DFT results

When MgTe2O5 (space group Pnma) is calculated with HSEsol, the volume of the unit cell (Z = 8) is 863.4 Å³.
When Cu5Mg (space group R32) is calculated with PET-OMat-S (machine-learned potential), the volume of the unit cell (hexagonal axes) is 229.6 Å³ and the number of formula units Z is 3.
When LuCuO2 (space group P63/mmc) is calculated with GGA-PBEsol, the volume of the unit cell (Z = 2) is 115.1 Å³ and the volume per atom is 14.39 Å³.
When NbPd2Zn (space group I4/mmm) is calculated with GGA-PBEsol, the volume of the unit cell is 118.6 Å³, the number of formula units Z is 2 and the volume per atom is 14.83 Å³.
We ran MACE-MPA-0 (machine-learned potential) on FeMnPdNi (space group Pmmm) and found that its volume of the unit cell is 52.64 Å³, its number of formula units Z is 1 and its volume per atom is 13.16 Å³.
When Y2WMoC3 (space group Cm) is calculated with r²SCAN, the volume of the unit cell is 208.5 Å³, the number of atoms in the cell is 14 and the volume per atom is 14.89 Å³.
We ran r²SCAN on Li4IrN2 (space group P63/mmc) and found that its volume of the unit cell (Z = 2) is 155.4 Å³ and its volume per atom is 11.10 Å³.
When ordered MgGeP0.5Sb0.5As (space group C2) is calculated with PBEsol+D3, the volume of the unit cell (16 atoms) is 404.8 Å³ and the volume per atom is 25.30 Å³.
We ran MS2 on Pd6InSn (space group Fm-3m) and found that its volume of the unit cell (32 atoms) is 501.3 Å³.
We ran r2SCAN+rVV10 on CsPO2S (space group P-1) and found that its volume of the unit cell (20 atoms) is 452.4 Å³.
When TaRuCo (space group P63/mmc) is calculated with PET-OMat-S (machine-learned potential), the volume of the unit cell is 83.38 Å³, the number of atoms in the cell is 6 and the volume per atom is 13.90 Å³.
We ran r²SCAN on LiDySe2 (space group R-3m) and found that its volume of the unit cell (hexagonal axes, 12 atoms) is 277.3 Å³.
We ran GGA-PBEsol on anatase-type ZrO2 and found that its volume of the unit cell (12 atoms) is 170.7 Å³.
When SrLaCuTe2S (space group Cmcm) is calculated with r2SCAN+rVV10, the volume of the unit cell (24 atoms) is 670.8 Å³ and the volume per atom is 27.95 Å³.
When Li7CrN4 (space group P-43m) is calculated with r²SCAN, the volume of the unit cell is 107.8 Å³, the number of atoms in the cell is 12 and the volume per atom is 8.980 Å³.
When La2VCrO6 (space group P4/mmm) is calculated with GGA-PBE, the volume of the unit cell is 119.3 Å³ and the number of atoms in the cell is 10.